- L12 FeNi3: revPBE conventional cell volume (Z = 1) 45.48 Å³
- monoclinic Sr2ScTaO6 (P2_1/c): PBE0 cell volume (Z = 2) 261.0 Å³
- rhombohedral Sr2GaN2I (R-3m): r2SCAN+rVV10 unit cell volume (hexagonal axes) 454.5 Å³, number of formula units Z 3
- orthorhombic In4S3 (Pnnm): r2SCAN+D4 unit cell volume (28 atoms) 715.7 Å³, volume per atom 25.56 Å³
- cubic Ta3NbC4 (Pm-3m): MACE-MPA-0 (machine-learned potential) unit-cell volume (8 atoms) 89.94 Å³
- LaYCN2O2 (P3m1): LDA cell volume (Z = 1) 102.6 Å³
- monoclinic NaSrCd2GeBi (P2_1/m): r2SCAN+rVV10 unit cell volume 322.1 Å³, number of formula units Z 2
- rhombohedral ScAlO3 (R3c): GGA-PBEsol cell volume V (hexagonal axes) 292.6 Å³, number of formula units Z 6
- CdSn2ZnO4 (Imm2): SevenNet-l3i5+D3(BJ) (machine-learned potential) unit cell volume 263.5 Å³, number of formula units Z 2
- rhombohedral B4C3 (R-3m): PET-OMAD-S (machine-learned potential) unit cell volume (hexagonal axes, 21 atoms) 131.4 Å³, volume per atom 6.259 Å³
- tetragonal PdCuAl2 (P4/mmm): rMS-RPBEl volume of the unit cell (4 atoms) 55.05 Å³, volume per atom 13.76 Å³
- orthorhombic La2RhC (Immm): optB88-vdW unit cell volume 207.7 Å³, number of atoms in the cell 8, volume per atom 25.96 Å³